Simulation summary

We ran DFT-r2SCAN on Bi2Cu5B4O14 (space group P-1) and found that its m_e* at 13° from the (100) plane normal is 11 m_0, its electron effective mass m_e* at 9° to [01−1] is 14 m_0 and its electron effective mass m_e* at 6° to [111] is 34 m_0.
When Cu2O (space group Pn-3m) is calculated with r2SCAN+rVV10, the density is 6.28 g/cm^3, the ΔE vs. competing phases is 49 meV/atom and the cohesion energy is 4.19 eV per atom. Experimentally, it has a density of 6 g/cm³ (cubic, 298 K) and a cohesive energy of 1094.4 kJ/mol, or 3.7809 eV per atom (standard enthalpy of atomisation at 298 K).
We ran r2SCAN+U on La5CoRe3O16 (space group P-1) and found that its elastic tensor component C44 is 73.6 GPa, its elastic tensor component C55 is 69.6 GPa, its elastic tensor component C66 is 64.7 GPa, its elastic tensor component C14 is 5.8 GPa, its elastic tensor component C15 is 4.6 GPa and its elastic tensor component C16 is -15.2 GPa.
When SrZnPd2Ga (space group I-4m2) is calculated with DFT-r2SCAN, the E_f is -0.63 eV per atom.
We ran HSE06 with spin–orbit coupling on holes in CuScTe2 (space group R3m) and found that its highest power factor normalised by the relaxation time at 300 K is 4.3 ×10¹⁰ W/(m K² s), its highest power factor normalised by the relaxation time at 600 K is 12 ×10¹⁰ W/(m K² s) and its highest power factor normalised by the relaxation time at 900 K is 20 ×10¹⁰ W/(m K² s).
When Y2Pt2In3 (space group C2/m) is calculated with DFT-r2SCAN, the E_f is -0.91 eV per atom.
When F-43m BP(110) on Cc Cu2SiSe3(010) is calculated with r2SCAN+rVV10, the work of separation W_sep is 1.18 J/m², the shortest distance across the interface is 2.03 Å and the interface dipole (ID) is 0.53 eV.
We ran DFT-r2SCAN on TaCo2Al2 (space group Fmmm) and found that its density is 8.667 g/cm^3, its average nearest-neighbour interatomic distance is 2.528 Å and its average distance d_avg from Ta to the 12 nearest atoms is 2.861 Å.
When n-type carriers in ilmenite NaSbO3 is calculated with r2SCAN with spin–orbit coupling, the Seebeck coefficient S at T = 600 K and doping concentration 1e+18 cm⁻³ is -472 uV/K, the Seebeck coefficient S at T = 600 K and doping concentration 1e+19 cm⁻³ is -277 uV/K and the Seebeck coefficient S at T = 600 K and doping concentration 1e+20 cm⁻³ is -110 uV/K.
When YRh2Zn2 (space group P4/mbm) is calculated with DFT-r2SCAN, the real part of the dielectric function at 633 nm is 3.6 and the imaginary part of the dielectric constant at a wavelength of 633 nm is 18.
We ran HSE06 with spin–orbit coupling on n-type carriers in baddeleyite-type NbON (space group P2_1/c) and found that its highest power factor normalised by the relaxation time at 300 K is 14 ×10¹⁰ W/(m K² s), its highest power factor normalised by the relaxation time at 600 K is 36 ×10¹⁰ W/(m K² s) and its highest power factor normalised by the relaxation time at 900 K is 52 ×10¹⁰ W/(m K² s).
When InSeBr (space group C2/m) is calculated with r2SCAN+rVV10, the energy above hull (E_hull) is 46 meV/atom, the cohesion energy is 3.08 eV per atom and the density is 4.91 g/cm^3. Experiment gives InSeBr (CdCl2 type, R-3m) a density of 5.11 g/cm³ (experimental density, not X-ray).